tetragonal CsAuO (I4/mmm) was studied in r2SCAN+rVV10, where its 5p-projected electron count per Cs site in the occupied bands equals 5.9, its band center ε_5p − E_VBM of occupied Cs states equals -8.28 eV, its 5d-projected electron count per Au site in the occupied bands equals 9.4, its band center ε_5d − E_VBM of occupied Au states equals -3.13 eV, its 2p-projected electron count per O site in the occupied bands equals 5.1 and its band center ε_2p − E_VBM of occupied O states equals -3.03 eV.
monoclinic Y₆GaTe₃S₂ (C2/m) was studied in r2SCAN+rVV10, where its 4d-projected electron count per Y site in the occupied bands equals 2.1, its band center ε_4d − EF of occupied Y states equals -3.22 eV, its 4s-projected electron count per Ga site in the occupied bands equals 1.2, its band center ε_4s − EF of occupied Ga states equals -6.36 eV, its 4p-projected electron count per Ga site in the occupied bands equals 2.6 and its band center ε_4p − EF of occupied Ga states equals -1.44 eV.